Simulation summary

* manganese iron telluride (Mn₃FeTe₆) (R3, rhombohedral): r2SCAN net spin moment 0.7 μB per atom
* Ti₄InC₂S (P6̄m2, hexagonal): r2SCAN unscreened Drude plasma energy 2.88 eV, minimum principal-axis bare plasma energy ħω_p,min 2.02 eV, lowest plasmon frequency 16.71 eV, solar absorptivity of the opaque material 48 %, T_vis of a 10 nm film 26 %, width of the hyperbolic region 0.00 eV
* intermetallic CaYGa₃ (Cmcm, orthorhombic): r2SCAN elastic constant C11 88.2 GPa, elastic constant C12 29.6 GPa, elastic constant C13 30.0 GPa, elastic constant C22 118 GPa, elastic constant C23 34.6 GPa, elastic constant C33 150 GPa
* cesium cadmium zinc fluoride (Cs₂CdZnF₆) (Fm3̄m, cubic): r2SCAN shifted to the HSE06 gap optical absorption edge at 10 μm⁻¹ (direct transitions only) 7.43 eV, coefficient of direct absorption for 589 nm light 0.00 per μm, photovoltaic efficiency limit of a 0.5 μm film from direct optical transitions 0.0 %
* C15b CaMgNi₄: r2SCAN V/N 14 Å3/atom
* CsRbMnCl4 (P21/m): r2SCAN+U+rVV10 electron density-of-states effective mass 0.51 mₑ, effective density of states in the conduction band at 300 K 9.2e+18 per cm³, energy of the next same-spin conduction band above the lowest conduction band 0.13 eV, effective mass of a hole (m*h) 2.0 mₑ, density-of-states mass md* for holes 5.3 mₑ, Nv at 300 K 3.1e+20 per cm³
* magnesium vanadium fluoride (MgVF₅) (C2/c, monoclinic): r2SCAN enthalpy of formation -3.5 eV/atom
* Lu₂Te₅O₁₃ (P1̄, triclinic): r2SCAN+rVV10 monolayer electron affinity 2.18 eV, vertical distance between the top and bottom atoms of a layer 10.69 angstrom, interlayer spacing in the crystal 10.40 angstrom, shortest interlayer contact 2.66 angstrom
* Ga2GeTe (I-42d), (101) surface, ending in half a plane of Te over Ga: r2SCAN+rVV10 mean surface energy γ 0.87 J/m2, isotropic part of the mean tensile surface stress 0.9 N/m
* Cd₄HgS₄Te (Imm2, orthorhombic), +1% equibiaxial strain in (001): Stillinger-Weber (force field) lowest ω_opt(Γ) (< 0 if imaginary) 50.35 cm^-1
* Al8SbAs7 (F-43m), at 600 K: r2SCAN cubic anharmonicity of the forces at classical thermal amplitudes as a percentage of the harmonic term 22, percentage share of four-phonon interactions in the scattering of heat-conducting phonons 24
* barium gallium oxide (BaGa₂O₄) (C2, monoclinic): HSE06 calculated minimum direct energy gap 4.77 eV, calculated Eg (with SOC) 4.76 eV
* Mg₀.₀₆₇Ge₀.₉₃₃Te (R3m, rhombohedral), random mixed crystal: r2SCAN+rVV10 mean nearest-neighbour Ge–Te distance 3.02 angstrom, mean nearest-neighbour Mg–Te distance 2.99 angstrom
* Ba₂Cu(BO₃)₂ (C2/m, monoclinic), calculated at 300 K: r2SCAN phonon thermal conductivity along the a axis 2.0 W m-1 K-1, lattice thermal conductivity along the b axis 4.9 W m-1 K-1, κL along c 2.9 W m-1 K-1
* xenotime YPO₄: r2SCAN in-plane (ab) hole effective mass 2.3 mₑ, c-axis hole effective mass 8.3 mₑ
* intermetallic NiGa₂Al₆ (Immm, orthorhombic): r2SCAN ρλ figure of merit along the worst transport axis 18.8 ×10⁻¹⁶ Ω m²